With r2SCAN, we obtain for La4Ti3O12 [R-3, No. 148] a depth of the electron polaron state below the conduction band minimum of 1.27 eV, an energy gain on self-trapping of an excess electron of 0.50 eV and a depth of the small electron polaron state localised on titanium of 1.27 eV.

With r2SCAN, we obtain for K2Sn(SO4)2 [R-3m, No. 166] a depth of the electron polaron state below the conduction band minimum of 2.63 eV and an energy gain on self-trapping of an excess electron of 1.26 eV.

With r2SCAN, we obtain for TiGeO4 [Cmmm, No. 65] a depth of the electron polaron state below the conduction band minimum of 0.61 eV, an energy gain on self-trapping of an excess electron of 0.02 eV and an energy gain from electron self-localization on a metal or metalloid atom of 0.02 eV.

Calculations on La2MoO6 [I-42m, No. 121] with r2SCAN yield a depth of the electron polaron state below the conduction band minimum of 2.01 eV, an energy gain on self-trapping of an excess electron of 0.87 eV and an energy gain from electron self-localization on a metal or metalloid atom of 0.87 eV.

Calculations on Te2O5 [P21] with r2SCAN yield a depth of the electron polaron state below the conduction band minimum of 1.43 eV, an energy gain on self-trapping of an excess electron of 0.19 eV and a depth of the small electron polaron state localised on tellurium of 1.43 eV.